Calculated properties

Au3AgZn4 (R-3m) (at 20 GPa) was studied in MACE-MPA-0 (machine-learned potential) (remark: without LO-TO splitting), where its top zone-centre optical mode equals 205 cm⁻¹. H-terminated diamond(111) contacted by ZrCu5 was studied in r²SCAN, where its interfacial energy σ equals 0.48 J m⁻². monoclinic Ga2Te3 (gallium sesquitelluride) (#9) was studied in r2SCAN and r2SCAN+rVV10 (remark: signs depend on the cell's orientation), where its Pockels coefficient r33 equals -14.1 pm/V, its Pockels coefficient r21 equals -5.73 pm/V, its Pockels coefficient r62 equals -5.39 pm/V, its Pockels coefficient r23 equals 4.57 pm/V, its Pockels coefficient r42 equals 3.80 pm/V and its Pockels coefficient r11 equals 3.78 pm/V. tetragonal V4Ga3 (#139) was studied in r²SCAN, where its calculated band gap equals 0.00 eV. Within r2SCAN+rVV10 with HSE06 band edges, a Mg dopant on a Tm site (Mg_Tm) in orthorhombic CsTmZnTe3 (#63) (remark: further charges may be stable) is found to have a zero-phonon line energy E_ZPL for capture of an electron by the defect with charge 0 of 1.83 eV, a reorganization energy for electron capture by the q = 0 defect of 0.76 eV, a mean phonon energy of the q → q − 1 electron-capture transition with q = 0 of 14 meV, a lower bound on the Huang–Rhys factor S for electron capture in charge state 0 of 54.4, a classical energy barrier to non-radiative electron capture by the defect in charge state 0 of 0.38 eV and a peak photon energy emitted if electron capture by the 0 charge state is radiative of 1.07 eV. orthorhombic ZrTi2O (#65) was studied in r2SCAN+DMFT at 600 K with a fixed double counting, where its magnetic-ion share of the DMFT DOS at the gap edge where that share is smaller (0 if gapless or if a wide band sets the gap) equals 0.00 %. A Mn dopant on a Rh site (Mn_Rh) in cubic HfRhNi4 (#216) (1 in 4) was studied in r²SCAN, where its average DOS within approximately ±0.4 eV of the Fermi level equals 0.908 states/eV per atom, its spin polarisation of the electronic states near the Fermi level equals -39.08 %, its total spin moment per cell equals 10.91 μ_B and its largest atomic spin magnetic moment equals 4.065 μ_B. Within r²SCAN, orthorhombic KCaAl2F9 (#20) is found to have a heat of formation of -3.86 eV atom⁻¹. Within r2SCAN+rVV10 with HSE06 band edges, a H interstitial defect (H_i) in orthorhombic Sr2TbAlSe5 (#36) (in the growth that favours it most) is found to have a ΔHf (EF = E_VBM + Eg/2) of 1.61 eV. Within r2SCAN with HSE06 band edges, Al on the Ge site (Al_Ge) in monoclinic Al4GeO8 (#12) (remark: further charges may be stable) is found to have a number of unpaired electrons in the 0 charge state of 1 and a number of unpaired electrons in the -1 charge state of 0.00. Within r²SCAN, CaMgGa2 (Pnma) is found to have a Fermi-level DOS projected onto Ca 3d orbitals (per eV per Ca atom) of 0.39, a Fermi-level DOS projected onto Ga 4s orbitals (per eV per Ga atom) of 0.037 and a Fermi-level DOS projected onto Ga 4p orbitals (per eV per Ga atom) of 0.47. Within r2SCAN+U, monoclinic CaCoP4O12 (#15) is found to have a magnetic moment per atom of 0.00 μB/atom.